compound & space group & system & theory & remark & result \\
\hline
SmRe$_4$Si$_2$ & P4$_2$/mnm, no. 136 & - & r2SCAN meta-GGA & - & average atomic basin volume of samarium from Bader analysis 16.2 Å³; average atomic basin volume of rhenium from Bader analysis 17.6 Å³; average atomic basin volume of silicon from Bader analysis 13.3 Å³ \\
FrLiPo & P4/nmm, no. 129 & - & r2SCAN+rVV10 & - & VB1–VB2 splitting 0.00 eV \\
K$_2$Am$_2$Ti$_3$O$_{10}$ & Fmm2, no. 42 & - & r2SCAN meta-GGA & - & CBM effective mass 7.10 m_e \\
FrRuCl$_4$F$_2$ & P$\bar{1}$, no. 2 & - & PBEsol+SOC & not the ground state; doubtful: the cell and its end members may not have kept one structure & mixing enthalpy with respect to R$\bar{3}$ FrRuF$_6$ and R$\bar{3}$ FrRuCl$_6$ 16.69 meV per atom \\
SrCa$_2$Se$_3$ & Immm, no. 71 & - & r2SCAN+rVV10 & - & formation energy relative to the convex hull 15 meV per atom; atomization energy per atom 4.75 eV atom⁻¹; ρ 4.10 g/cm^3 \\
ZrAuIn & F$\bar{4}$3m, no. 216 & - & r2SCAN meta-GGA & signs depend on the cell's orientation & electronic contribution to the electro-optic coefficient r41 3.98 pm/V \\
Pd$_3$Hg & I4/mmm, no. 139 & - & r2SCAN meta-GGA & - & average Pd Bader charge -0.05 e; average Hg Bader charge 0.14 e \\
Ti$_2$Mo$_2$C$_3$ & C2/m, no. 12 & (001) plane strained biaxially by +0.75% & r2SCAN meta-GGA & - & lattice constant a 10.14 Å; lattice parameter b 3.069 Å; cell length c 5.257 Å; ρ 6.709 g/cm^3; average nearest-neighbor distance 2.096 Å; min. Mo–1NN distance 2.098 Å \\
copper germanium selenide & Cc, no. 9 & - & r2SCAN with spin–orbit coupling & The undoped crystal's own electrons and holes change the coefficient by 10 μV/K or more up to 10¹⁹ per cm³ at 300 K, up to 10²⁰ at 600 K and up to 10²⁰ at 900 K, and the second set's often at heavier doping and lower temperature too. Those values, of which some even have their sign reversed, hang on the gap, and on giving electrons and holes the same relaxation time. r2SCAN usually makes a gap too narrow. HSE06 gives these bands a gap of 0.42 eV & undoped electrical conductivity over relaxation time along the best-conducting direction at 300 K 0.94 ×10¹⁸ per Ω m s; undoped electrical conductivity over relaxation time along the best-conducting direction at 600 K 4.1 ×10¹⁸ per Ω m s; undoped electrical conductivity over relaxation time along the best-conducting direction at 900 K 9.7 ×10¹⁸ per Ω m s; undoped electrical conductivity over relaxation time along the second principal axis at 300 K 0.33 ×10¹⁸ per Ω m s; undoped electrical conductivity over relaxation time along the second principal axis at 600 K 1.8 ×10¹⁸ per Ω m s; undoped electrical conductivity over relaxation time along the second principal axis at 900 K 4.5 ×10¹⁸ per Ω m s \\
ScTiOsAu & P4/nmm, no. 129 & - & DFT (PBEsol) & - & calculated band-gap energy 0.00 eV \\
Ge2As2Se5 & P-3m1 & electrons & r2SCAN with spin–orbit coupling & The undoped crystal's own electrons and holes change the coefficient by 10 μV/K or more up to 10¹⁸ per cm³ at 600 K and up to 10¹⁹ at 900 K, and the second set's often at heavier doping and lower temperature too. Those values hang on the gap, and on giving electrons and holes the same relaxation time. r2SCAN usually makes a gap too narrow. HSE06 gives these bands a gap of 0.70 eV & Seebeck coefficient (1e+19 cm⁻³ doping, 900 K) -180 μV/K; Seebeck coefficient (1e+20 cm⁻³ doping, 900 K) -259 μV/K; Seebeck coefficient (1e+21 cm⁻³ doping, 900 K) -134 μV/K \\
SrZn$_2$Ga$_2$ & I4/mmm, no. 139 & - & r2SCAN meta-GGA & - & g(E$_F$) 0.35 per eV per atom \\
CsPbCuS2 & P2/c & - & r2SCAN+rVV10 & - & barycentre of the filled part of the Cu 3d band referenced to the valence band edge E$_v$ -2.19 eV; number of electrons in occupied 3p states per S atom 4.9; barycentre of the filled part of the S 3p band referenced to the valence band edge E$_v$ -2.45 eV \\
α-lead fluoride & - & - & r2SCAN meta-GGA & - & Pb-site V$_{zz}$ -4.62 ×10²¹ V/m²; η of the EFG at Pb 0.58 \\
Ti2Ni2SnSb & R3m & - & r2SCAN meta-GGA & - & stiffness coefficient c$_{11}$ 235 GPa; stiffness coefficient c$_{12}$ 88.7 GPa; stiffness coefficient c$_{13}$ 89.3 GPa; stiffness coefficient c$_{33}$ 234 GPa; stiffness coefficient c$_{44}$ 74.5 GPa; stiffness coefficient c$_{14}$ 1.7 GPa \\
LaScNi2Al4 & Amm2 & - & MACE-MPA-0 (machine-learned potential) & without LO-TO splitting & highest optical phonon frequency at Γ 357 cm-1 \\